{"compound": "Rb2PbCoF6", "space_group": "C2/m", "method": "r2SCAN+U", "conventional cell volume [Å³]": 348.0, "number of formula units Z": 2, "volume per atom [Å³]": 17.40}
{"compound": "BiSnO2Cl", "space_group": "Cmcm", "method": "r2SCAN+rVV10", "conventional cell volume [Å³]": 360.6, "number of atoms in the cell": 20}
{"compound": "pyrite-type SiO2", "space_group": "Pa-3", "method": "PET-OMAD-S (machine-learned potential)", "conventional cell volume [Å³]": 88.41, "number of atoms in the cell": 12}
{"compound": "Ti7Nb(CO3)16", "space_group": "P-1", "method": "r2SCANh", "conventional cell volume (Z = 1) [Å³]": 844.6}
{"compound": "Sc5Ni", "space_group": "C2/m", "method": "LDA", "conventional cell volume (12 atoms) [Å³]": 234.6}
{"compound": "TiRu4Ge3", "space_group": "I4/mmm", "method": "PBEsol", "conventional cell volume [Å³]": 216.7, "number of atoms in the cell": 16}
{"compound": "CrReO4", "space_group": "C2/m", "method": "r2SCAN+rVV10", "conventional cell volume [Å³]": 243.6, "number of atoms in the cell": 24, "volume per atom [Å³]": 10.15}
{"compound": "LiTaO3", "space_group": "R-3c", "method": "LDA", "conventional cell volume (hexagonal axes, 30 atoms) [Å³]": 308.7}
{"compound": "MnCuCoAl", "space_group": "F-43m", "method": "PBEsol", "conventional cell volume (16 atoms) [Å³]": 189.0, "volume per atom [Å³]": 11.81}
{"compound": "LiAuBr2", "space_group": "R-3m", "method": "PET-OMat-S (machine-learned potential)", "conventional cell volume (hexagonal axes, Z = 3) [Å³]": 336.7}
{"compound": "AgIn", "space_group": "R-3m", "method": "MACE-MPA-0 (machine-learned potential)", "conventional cell volume (hexagonal axes, 6 atoms) [Å³]": 129.5, "volume per atom [Å³]": 21.58}
{"compound": "LaPdSi", "space_group": "I41md", "method": "r2SCAN+SOC", "conventional cell volume (12 atoms) [Å³]": 268.9}
{"compound": "CdAgBi", "space_group": "P63mc", "method": "mBEEF", "conventional cell volume [Å³]": 152.5, "number of formula units Z": 2}
{"compound": "Y3CuGe2", "space_group": "Pnma", "method": "r2SCAN+rVV10", "conventional cell volume (Z = 4) [Å³]": 541.2, "volume per atom [Å³]": 22.55}
{"compound": "Nd2O2Se", "space_group": "P-3m1", "method": "SevenNet-l3i5 (machine-learned potential)", "remark": "not the ground state", "conventional cell volume [Å³]": 98.74, "number of formula units Z": 1}
{"compound": "CaAlSiN3", "space_group": "Cc", "method": "PBE", "conventional cell volume [Å³]": 286.1, "number of atoms in the cell": 24}